Computed values

compound & space group & method & result \\
\hline
tetragonal Pb$_2$ZrSnO$_6$ & P4/mmm, tetragonal & GGA-PBEsol & volume of the unit cell (Z = 1) 138.9 Å³ \\
orthorhombic Zr$_6$FeMg$_5$ & Immm, orthorhombic & PET-OMat-S (machine-learned potential) & volume of the unit cell (Z = 2) 511.9 Å³ \\
trigonal Cd$_3$SSe$_2$ & P31m, trigonal & r²SCAN & volume of the unit cell (12 atoms) 332.0 Å³ \\
ZrAuAl & F-43m & rev-vdW-DF2 & volume of the unit cell (12 atoms) 249.9 Å³; volume per atom 20.82 Å³ \\
tetragonal Zr$_2$MoAu & P4/mmm, tetragonal & PET-MAD-S 1.6 (machine-learned potential) & volume of the unit cell (Z = 1) 77.25 Å³ \\
VRe & Imma & GGA-PBEsol & volume of the unit cell (8 atoms) 108.9 Å³ \\
monoclinic Ca$_2$Cu$_3$PdGe$_2$P$_2$ & C2, monoclinic & PET-OMat-S (machine-learned potential) & volume of the unit cell (Z = 2) 339.2 Å³ \\
Tb2Ni3B6 & Cmmm & GGA-PBE & volume of the unit cell (Z = 2) 233.6 Å³ \\
Sr2Nb2O7 & Cmc21 & r²SCAN0 & volume of the unit cell 601.5 Å³; number of atoms in the cell 44; volume per atom 13.67 Å³ \\
NbTi2Te6 & C2/m & r²SCAN+rVV10 & volume of the unit cell 503.9 Å³; number of formula units Z 2; volume per atom 27.99 Å³ \\
Ga7PBi6 & I-4m2 & r²SCAN+SOC & volume of the unit cell (Z = 2) 850.6 Å³; volume per atom 30.38 Å³ \\
Li2Mn3GaO8 & C2/m & r²SCAN+U & volume of the unit cell (28 atoms) 279.7 Å³ \\
orthorhombic Co$_3$NiPtCu$_3$Al$_8$ & Pmm2, orthorhombic & GGA-PBEsol & volume of the unit cell (Z = 1) 197.0 Å³ \\
trigonal HfNbAlC & P3m1, trigonal & r²SCAN & volume of the unit cell 246.9 Å³; number of atoms in the cell 16 \\
rhombohedral BaBi$_2$Al$_2$O$_7$ & R32, rhombohedral & MACE-MPA-0 (machine-learned potential) & volume of the unit cell (hexagonal axes) 674.3 Å³; number of formula units Z 3 \\
tetragonal In$_2$PAs & P$\bar{4}$m2, tetragonal & PET-MAD-S 1.6+D3(BJ) (machine-learned potential) & volume of the unit cell 106.6 Å³; number of atoms in the cell 4 \\
β-Bi$_2$Mo$_2$O$_9$ & - & vdW-DF2 & volume of the unit cell 1678 Å³; number of atoms in the cell 104 \\
tetragonal Rb$_4$KNaAu$_2$O$_2$ & P4/mmm, tetragonal & PBEsol+D3 & volume of the unit cell 282.2 Å³; number of formula units Z 1 \\
alpha-titanium nitride iodide & - & rev-vdW-DF2 & volume of the unit cell 125.0 Å³; number of formula units Z 2 \\
cubic KTcO$_3$ & Pm$\bar{3}$m, cubic & r²SCAN & volume of the unit cell (Z = 1) 58.70 Å³; volume per atom 11.74 Å³ \\
hexagonal LaAg$_2$ & P6/mmm, hexagonal & GGA-PBEsol & volume of the unit cell 69.70 Å³; number of formula units Z 1 \\
tetragonal Gd$_2$VO$_4$(AsO$_4$) & I$\bar{4}$m2, tetragonal & r²SCAN & volume of the unit cell 327.8 Å³; number of atoms in the cell 24; volume per atom 13.66 Å³ \\
rock-salt strontium oxide & - & revPBE+D3 & volume of the unit cell 137.0 Å³; number of atoms in the cell 8 \\
monoclinic La$_3$Ru$_2$Ge$_3$ & C2/m, monoclinic & r²SCAN & volume of the unit cell 378.2 Å³; number of atoms in the cell 16 \\
orthorhombic Al$_2$In$_2$PAs$_2$Sb & Cmmm, orthorhombic & r²SCAN & volume of the unit cell 344.2 Å³; number of atoms in the cell 16; volume per atom 21.51 Å³ \\
trigonal Nb$_2$Ir$_3$Ru$_3$ & P$\bar{3}$m1, trigonal & MS1 & volume of the unit cell 231.4 Å³; number of atoms in the cell 16 \\
monoclinic Fe$_5$Si & C2/m, monoclinic & r²SCAN & volume of the unit cell 138.5 Å³; number of formula units Z 2; volume per atom 11.54 Å³ \\
cubic CdO (cadmium oxide) & Fm$\bar{3}$m, cubic & SevenNet-0 (machine-learned potential) & volume of the unit cell (Z = 4) 109.5 Å³ \\
Cu2In3Sn & Amm2 & PET-OMat-S (machine-learned potential) & volume of the unit cell (12 atoms) 257.7 Å³ \\
rhombohedral WC (tungsten carbide) & R3m, rhombohedral & vdW-DF-C09 & volume of the unit cell (hexagonal axes) 124.9 Å³; number of atoms in the cell 12 \\
monoclinic AcTh$_3$Ru$_4$ & Pm, monoclinic & r²SCAN & volume of the unit cell 184.9 Å³; number of atoms in the cell 8 \\
trigonal Zn$_6$Bi$_3$BrCl$_2$ & P31m, trigonal & r²SCAN+D3(BJ) & volume of the unit cell (12 atoms) 345.3 Å³ \\